When the tetragonal TeO2(100)/fcc Cu(111) interface is calculated with r2SCAN+rVV10 (remark: this method missed its lab check), the static permittivity of the film's bulk crystal along the normal is 21.1 and the electronic permittivity of the film's bulk crystal along the normal is 5.02.
When the cubic BaF2(111)/fcc Au(111) interface is calculated with r2SCAN+rVV10 (remark: this method missed its lab check), the static permittivity of the film's bulk crystal along the normal is 7.33 and the electronic permittivity of the film's bulk crystal along the normal is 2.30.
When the cubic BaF2(111)/fcc Cu(111) interface is calculated with r2SCAN+rVV10 (remark: this method missed its lab check), the static permittivity of the film's bulk crystal along the normal is 7.33 and the electronic permittivity of the film's bulk crystal along the normal is 2.30.
We ran r2SCAN+rVV10 on the monoclinic Al2O3(100)/fcc Ag(100) interface (remark: this method missed its lab check) and found that its static permittivity of the film's bulk crystal along the normal is 8.03 and its electronic permittivity of the film's bulk crystal along the normal is 3.01.